DFT results

GGA-PBEsol gives Al2B3N5 (space group I-4m2, #119) (biaxial ε_∥ = +1%, (100) plane) (remark: without LO-TO splitting) a highest Γ-point phonon frequency of 1103 cm-1. GGA-PBEsol predicts that MgZn2O3 (space group I-4m2, #119) (P = 10 GPa) (remark: without LO-TO splitting) has a highest Γ-point phonon frequency of 622 cm-1. GGA-PBEsol gives Eu2O2Se (space group P-3m1, #164) (-1% uniaxial deformation along [11-20]) (remark: without LO-TO splitting) a highest Γ-point phonon frequency of 395 cm-1. r2SCAN meta-GGA predicts that InAlO3 (space group Pnma, #62) (remark: without LO-TO splitting) has a highest Γ-point phonon frequency of 705 cm-1.